Rb$_{5}$IO$_{6}$ (space group C2/m) | r²SCAN | volume of the conventional unit cell (24 atoms): 472.6 Å³
NaAu$_{2}$N (space group P4/mmm) | DFT-LDA | volume of the conventional unit cell: 81.12 Å³ | number of atoms in the cell: 4
ZnCdAt$_{4}$ (space group P2/m) | HSE06+D3 | volume of the conventional unit cell: 225.4 Å³ | number of atoms in the cell: 6
RuCo$_{2}$NiSi$_{8}$ (space group C2/m) | SevenNet-0 (machine-learned potential) | volume of the conventional unit cell: 325.3 Å³ | number of formula units Z: 2 | volume per atom: 13.56 Å³
Li3PSe4 (space group Pmn21) | BLYP | volume of the conventional unit cell: 401.8 Å³ | number of atoms in the cell: 16
Sr$_{2}$PdO$_{3}$ (space group Immm) | GGA-PBEsol | volume of the conventional unit cell (12 atoms): 177.7 Å³
Sn$_{4}$PbGeSi$_{2}$ (space group Cm) | HSE | volume of the conventional unit cell: 476.6 Å³ | number of formula units Z: 2
W$_{3}$Mo$_{5}$ (space group Imm2) | HISS | volume of the conventional unit cell: 247.6 Å³ | number of atoms in the cell: 16 | volume per atom: 15.48 Å³
Zr$_{2}$Ir$_{3}$Si$_{4}$ (space group Cmce) | r²SCAN | volume of the conventional unit cell (Z = 4): 546.1 Å³
Ca$_{2}$Cu$_{2}$O$_{5}$ (space group Pna2$_{1}$) | r2SCAN+U+rVV10 | volume of the conventional unit cell: 451.8 Å³ | number of formula units Z: 4
Li$_{16}$Ta$_{2}$ON$_{8}$ (space group R$\bar{3}$) | r²SCAN | volume of the conventional unit cell (hexagonal axes, 81 atoms): 772.7 Å³
Te (space group I4/mmm) | GGA-PBE | volume of the conventional unit cell (8 atoms): 263.4 Å³
MnV2O4 (space group Fd-3m) | r2SCAN+U | volume of the conventional unit cell: 621.6 Å³ | number of atoms in the cell: 56
alpha-quartz germanium dioxide (space group P3$_{1}$21) | GGA-PBE | volume of the conventional unit cell: 129.6 Å³ | number of atoms in the cell: 9
Mg$_{2}$NiIn$_{2}$ (space group I4$_{1}$/amd) | r²SCAN | volume of the conventional unit cell (Z = 4): 407.8 Å³
WMo (space group Cmme) | GGA-PBEsol | volume of the conventional unit cell (8 atoms): 124.3 Å³ | volume per atom: 15.54 Å³
Ga$_{2}$Al$_{3}$O$_{8}$ (space group C2/m) | r²SCAN | volume of the conventional unit cell (26 atoms): 253.0 Å³ | volume per atom: 9.730 Å³
YTeF (space group C2/m) | PET-MAD-S 1.6 (machine-learned potential) | volume of the conventional unit cell: 293.9 Å³ | number of formula units Z: 4
TlCu$_{3}$Ni$_{3}$Ga(P$_{2}$O$_{7}$)$_{4}$ (space group P1) | r2SCAN+U | volume of the conventional unit cell (Z = 1): 491.0 Å³
BaSc2SnO6 (space group R32) | GGA-PBE | volume of the conventional unit cell (hexagonal axes): 418.1 Å³ | number of atoms in the cell: 30
Ca3CdF8 (space group Pm-3m) | GGA-PBE | volume of the conventional unit cell: 167.4 Å³ | number of formula units Z: 1
CsBe$_{4}$P$_{3}$ (space group P4/mmm) | mBEEF | volume of the conventional unit cell: 137.8 Å³ | number of atoms in the cell: 8
KAuSe (space group Cmcm) | HSE | volume of the conventional unit cell: 378.7 Å³ | number of formula units Z: 4
HgMg$_{4}$Te$_{5}$ (space group I$\bar{4}$) | GGA-PBEsol | volume of the conventional unit cell: 670.8 Å³ | number of atoms in the cell: 20 | volume per atom: 33.54 Å³